We ran r²SCAN on orthorhombic Cs3LaOBr4 (space group Cmmm, no. 65) and found that its ρ_calc is 4.39 g/cm³ and its cohesive energy per atom is 3.97 eV/atom. When hexagonal VTaC2 (space group P-6m2, no. 187) is calculated with GGA-PBEsol, the mean density of states in a window of roughly ±0.2 eV centred on EF is 0.559 states/eV per atom, the mean magnitude of the group velocity on the Fermi surface is 4.536 10⁵ m/s, the direction-averaged Drude plasma frequency is 5.474 eV, the ωp (basal plane) is 4.692 eV, the unscreened plasma frequency along c is 6.772 eV and the directionally averaged resistivity–mean free path product is 8.460 10⁻¹⁶ Ω m². We ran r²SCAN+rVV10 on trigonal Cs2LiAlF6 (space group P-3m1, no. 164) (remark: without LO-TO splitting) and found that its top zone-centre optical mode is 698 cm⁻¹. We ran r²SCAN on MnCrSe2 (space group C2/m) and found that its ρ_calc is 5.55 g/cm³ and its cohesive energy per atom is 3.73 eV/atom.